{"formula": "amorphous Si-Y-B-O (cation ratio Si:Y:B = 54:40:6)", "xc": "r2SCAN+rVV10", "remark": "a learned potential made the glass", "harmonic vibrational heat capacity per unit mass at 100 K [kJ/(kg K)]": 0.229, "harmonic vibrational heat capacity per unit mass at 150 K [kJ/(kg K)]": 0.347, "harmonic vibrational heat capacity per unit mass at 200 K [kJ/(kg K)]": 0.439, "harmonic vibrational heat capacity per unit mass at 250 K [kJ/(kg K)]": 0.513, "harmonic vibrational heat capacity per unit mass at 300 K [kJ/(kg K)]": 0.572, "harmonic vibrational heat capacity per unit mass at 400 K [kJ/(kg K)]": 0.659}
{"formula": "calcium fluoride (111) on top of strontium titanate (100), fit 3", "xc": "r2SCAN+rVV10", "interface separation energy [J/m²]": 0.598, "shortest interatomic distance across the interface [Å]": 2.02, "dipole potential step across the interface [eV]": -0.354}
{"formula": "LaAgCsBr6", "sg": "C2", "xc": "r2SCAN+rVV10", "minimum Ag–Br interatomic distance [Å]": 2.59, "minimum La–Br interatomic distance [Å]": 2.87, "minimum Cs–Br interatomic distance [Å]": 3.52}
{"formula": "magnesium heptaboride (001) covered by rhombohedral indium monoselenide (0001)", "xc": "r2SCAN+rVV10 with HSE06 band edges", "ΔE_v (film relative to the substrate) [eV]": -0.0190, "ΔE_c (film relative to the substrate) [eV]": -1.05}
{"formula": "Hg2Nb2O7", "sg": "Ima2", "xc": "r2SCAN", "volume per atom [Å³/atom]": 13.2}
{"formula": "LiMn2SbO6", "sg": "R3", "xc": "r2SCAN+U", "conduction-band density-of-states effective mass [m₀]": 4.8, "CB effective density of states at 300 K [per cm³]": 2.7e+20, "energy difference from the first conduction band to the next with the same spin [eV]": 0.26, "separation between E_c↑ and E_c↓ [eV]": 1.01, "effective mass (holes) [m₀]": 1.5, "DOS effective mass m*_DOS (holes) [m₀]": 2.5}
{"formula": "WTa", "sg": "Cmmm", "xc": "r2SCAN", "mean E_vac for a set of vacancies [eV]": 3.94}
{"formula": "Ra2UTiO6", "sg": "I4/mmm", "xc": "r2SCAN+U", "ΔE_hull [meV per atom]": 0.0, "mass density [g cm⁻³]": 8.93}
{"formula": "diarsenic trioxide (As2O3)", "case": "Ge_As (site 2 of 2) in a sheet, 1 in 8", "xc": "PBEsol", "total spin moment m_s of the cell [μ_B]": 1, "maximum local spin moment [μ_B]": 0.142}
{"formula": "KTl", "sg": "Cmce", "xc": "r2SCAN", "single-crystal elastic constant C11 [GPa]": 22.7, "single-crystal elastic constant C12 [GPa]": 2.3, "single-crystal elastic constant C13 [GPa]": 9.9, "single-crystal elastic constant C22 [GPa]": 22.1, "single-crystal elastic constant C23 [GPa]": 9.3, "single-crystal elastic constant C33 [GPa]": 18.2}
{"formula": "Au2KO4", "sg": "I4_1/a", "xc": "r2SCAN", "minimum Au–O interatomic distance [Å]": 1.97, "minimum K–O interatomic distance [Å]": 2.78}
{"formula": "ZnCuBi2Ba2F14", "sg": "C2/c", "xc": "r2SCAN", "valence-band separation E_v1 − E_v2 within the VBM spin channel [eV]": 0.00, "energy distance to the opposite-spin VBM [eV]": 0.65}
{"formula": "BiIn2Ca", "sg": "I-4m2", "xc": "r2SCAN+rVV10", "density of states at the Fermi level with spin-orbit coupling [per eV per atom]": 0.40}
{"formula": "In4MnCaS8", "sg": "R3m", "xc": "r2SCAN", "N_3d(E_F) of Ca in states/(eV·Ca atom)": 0.002, "N_3d(E_F) of Mn in states/(eV·Mn atom)": 0.032, "N_5s(E_F) of In in states/(eV·In atom)": 0.00, "N_5p(E_F) of In in states/(eV·In atom)": 0.00, "N_3p(E_F) of S in states/(eV·S atom)": 0.008}
{"formula": "LuH2O2Cl", "sg": "Pnma", "case": "N_O (site 2 of 2), 6.25% N", "xc": "HSE06", "calculated widest DOS gap near the Fermi level E_F [eV]": 2.991, "calculated gap between the highest occupied and lowest unoccupied levels [eV]": 2.938, "total spin moment m_s of the cell [μ_B]": 1}
{"formula": "CaZrIr2", "sg": "P4/mmm", "case": "-4.5% biaxial strain in the (001) plane", "xc": "MACE-MPA-0 (machine-learned potential)", "remark": "without LO-TO splitting", "highest optical phonon frequency at Γ [cm-1]": 236}
{"formula": "rock-salt yttrium monophosphide", "sg": "Fm-3m", "xc": "r2SCAN", "maximum phonon energy [meV]": 41}
{"formula": "amorphous Hf-Ta-Si-O (cation ratio Hf:Ta:Si = 55:27:18)", "xc": "r2SCAN+rVV10", "remark": "a learned potential made the glass", "Cahill-Pohl lower limit to the thermal conductivity at 300 K [W/m·K]": 0.83, "Cahill-Pohl minimum thermal conductivity at high temperature [W/m·K]": 0.91, "compressional wave velocity [km/s]": 4.33, "shear wave velocity [km/s]": 2.35}
{"formula": "CaAsP2", "sg": "P-1", "xc": "HSE06", "calculated band-gap energy [eV]": 0.00}
{"formula": "KLi3Pa2S6", "sg": "C2/m", "xc": "r2SCAN shifted to the HSE06 gap", "refractive index at 589 nm at 34° to the c axis": 2.21, "RI at 589 nm (vibration direction 43° from a)": 2.63, "refractive index at 589 nm for light polarized along b": 3.09}
{"formula": "Ni5Co", "sg": "P-6m2", "xc": "r2SCAN", "unscreened Drude plasma energy [eV]": 6.90, "smallest principal value of unscreened ħω_p [eV]": 6.02, "plasmonic FOM (−Re ε/Im ε) at 633 nm": 0.58, "absorptance averaged over the solar spectrum in the opaque limit [%]": 27, "daylight transmission at 10 nm thickness [%]": 17, "hyperbolic window width [eV]": 0.00}
{"formula": "TiZr3O8", "sg": "I-42m", "case": "Zr_Ti, in the growth that favours it most", "xc": "r2SCAN with HSE06 band edges", "formation energy (E_F = E_g/2) [eV]": 0.20}
{"formula": "SrLaAu2", "sg": "P4/mmm", "xc": "r2SCAN", "average volume of strontium atoms by Bader partitioning [Å3]": 20.4, "average volume of lanthanum atoms by Bader partitioning [Å3]": 22.1, "average volume of gold atoms by Bader partitioning [Å3]": 33.8}
{"formula": "amorphous Fe70B20Co10", "xc": "r2SCAN", "remark": "a learned potential made the glass", "ρ [g cm⁻³]": 7.47}
{"formula": "Zn2Ir3Ti2", "sg": "C2/m", "xc": "r2SCAN", "electric field gradient V_zz at Ti [×10²¹ V/m²]": 3.92, "η of the EFG at Ti": 0.12, "unsigned quadrupole coupling constant (QCC) of Ti [MHz]": 23.4, "highest Ti NQR frequency [MHz]": 5.01, "electric field gradient V_zz at Zn [×10²¹ V/m²]": -5.61, "η of the EFG at Zn": 0.79}
{"formula": "ZnGa2S2TeSe", "sg": "P1", "xc": "PBEsol", "mean bond length at the Se site for 3-fold coordination [Å]": 2.446}
{"formula": "Rb7O2I3", "sg": "Cmmm", "xc": "r2SCAN+rVV10", "calculated band-gap energy [eV]": 1.14}
{"formula": "In2Ag2TeS3", "sg": "C2", "case": "on the lattice of Ag2Ga2TeS3", "xc": "HSE06", "calculated band-gap energy [eV]": 1.51}
{"formula": "PdIrRh", "sg": "P-3m1", "xc": "r2SCAN", "resistivity × MFP, worst axis [×10⁻¹⁶ Ω m²]": 8.66}
{"formula": "NiHf6Sb2", "sg": "P-62m", "xc": "r2SCAN", "Drude plasma energy ħΩ_p [eV]": 3.33, "root mean square (RMS) electron velocity on the Fermi surface [×10⁵ m/s]": 3.98, "bulk resistivity × electron mean free path [×10⁻¹⁶ Ω m²]": 18.2, "lowest free-carrier plasma energy [eV]": 1.37, "largest principal plasma frequency [eV]": 5.44, "electrical resistivity times electron mean free path (ρ·λ) for transport along the best axis [×10⁻¹⁶ Ω m²]": 6.96}
{"formula": "Ti2ZnLa2O8", "sg": "P-4m2", "xc": "r2SCAN", "powder SHG coefficient [pm/V]": 0.60, "maximum SHG coefficient d for parallel pump and harmonic polarizations [pm/V]": 0.82, "Miller δ [pm/V]": 0.011}
{"formula": "ZrSiO4", "sg": "I41/amd", "case": "Si vacancy", "xc": "PBE0", "remark": "v_Si can rearrange into a lower defect", "metastable (2-/3-) charge transition level above the VBM [eV]": 3.13, "metastable (3-/4-) charge transition level above the VBM [eV]": 3.17}